r2SCAN with HSE06 band edges gives interstitial Sr in Bi2 O6 Sr1 (space group P-31m, No. 162) (chemical potentials set by the host's decomposition products) (remark: further charges may be stable) an E_form at the VBM (q = +2) of -2.02 eV.

r²SCAN gives Dy5Au2Sb (space group I4/mcm) an Im ε_inter at ħω = 3 eV of 7.5 and an Im ε_inter at ħω = 5 eV of 7.3.